According to r2SCAN, cubic intermetallic MgAl2 (Fd-3m, no. 227) has a total magnetic moment of 0.00 μB/formula unit. According to r2SCAN, tetragonal Ba(N3)Cl (I-4m2, no. 119) has a total spin moment per formula unit of 0.00 μB. At the PBEsol level, triclinic strontium iron cobalt carbide Sr6FeCoC8 (P-1, no. 2) (remark: another spin order may be lower) shows a total spin moment of 0.88 μB per formula unit. At the r2SCAN level, orthorhombic Sr2(C2O4)(O2) (Cmmm, no. 65) shows a magnetic moment per formula unit of 0.00 μB. At the r2SCAN level, monoclinic nickel titanium sulfide Ni2TiS4 (C2/m, no. 12) shows a net moment per formula unit of 0.00 μB. According to r2SCAN+rVV10, monoclinic mercury oxide Hg2O (P2/c, no. 13) has a net magnetic moment of 0.00 μB per formula unit. According to r2SCAN, rhombohedral intermetallic TmPtCu3In (R3m, no. 160) (remark: 4f moments left out) has a net moment of 0.00 μB/formula unit. According to r2SCAN+rVV10, orthorhombic Bi2O2S (Pnnm, no. 58) has a magnetic moment of 0.00 μB/formula unit. At the r2SCAN level, rhombohedral nickel gallium antimonide Ni2Ga3Sb (R3m, no. 160) shows a magnetic moment of 0.00 μB per formula unit. According to PBEsol, orthorhombic intermetallic MnOs6Ga6 (Immm, no. 71) (remark: doubtful: it relaxed to a cell whose proportions differ from the given one's by over 8%; another spin order may be lower) has a magnetic moment per formula unit of 4.05 μB. According to r2SCAN, tetragonal intermetallic Fe2NbGa (P4/mmm, no. 123) has a net moment per formula unit of 0.00 μB. According to r2SCAN, monoclinic titanium niobium vanadium oxide TiNbVO6 (Pc, no. 7) (remark: the magnetic order is undecided) has a total spin moment of 2.00 μB per formula unit.